Simulation summary

| crystal | space group | system | functional | remark | result |
|---|---|---|---|---|---|
| cubic Y4Ga6Al7 | Im-3m | - | DFT (r2SCAN) | - | electron phonon coupling lambda 0.42; three lowest branches share of lambda 18 %; superconducting temperature 0.42 K; superconducting temperature anisotropic 0.41 K; superconducting temperature by McMillan's formula 0.51 K; superconducting temperature by Allen and Dynes formula 0.52 K |
| TaTe2 | R3m | at 6 GPa | vdW-DF-C09 | - | density of states within about 0.2 eV of the Fermi level 0.848 states/eV per atom; mean Fermi velocity 2.749 10⁵ m/s; shear modulus (Hill average) 42.35 GPa; Young's modulus (Hill average) 107.8 GPa; elastic constant C11 143.0 GPa; elastic constant C12 51.38 GPa |
| melt-quenched amorphous zirconium silicon strontium oxide (Si/(Zr+Si+Sr) = 0.27, Sr/(Zr+Si+Sr) = 0.13) | - | - | r2SCAN+rVV10 | a learned potential made the glass; this method failed its lab check; its conductivities tend to be low | Allen-Feldman thermal conductivity at 300 K 0.818 W/(m K); thermal diffusivity at 300 K 0.362 mm²/s |
| Nb3Al2 | P4/mbm | - | DFT (r2SCAN) | - | formation energy -0.33 eV per atom |
| (111) cubic UGe3 surface | Pm-3m | 7.2 Å film | LDA+SOC | - | density of states within about 0.2 eV of the Fermi level 1.995 states/eV per atom |
| monoclinic InAl3N3Sb | Pm | - | hybrid DFT (HSE06) | - | calculated band gap 0.00 eV |
| tetragonal VNb2Pt | P4_2/mmc | - | PET-OMat-S (machine-learned potential) | - | lowest optical phonon at the zone centre (negative if imaginary) 94.22 cm⁻¹ |
| rhombohedral Ag6ScF12 | R-3 | - | DFT (r2SCAN) | - | field gradient Vzz (Ag) 5.77 ×10²¹ V/m²; field gradient's asymmetry (Ag) 0.56; field gradient Vzz (Sc) 1.37 ×10²¹ V/m²; field gradient's asymmetry (Sc) 0.00; quadrupole coupling size (Sc) 7.30 MHz; highest NQR line (Sc) 1.56 MHz |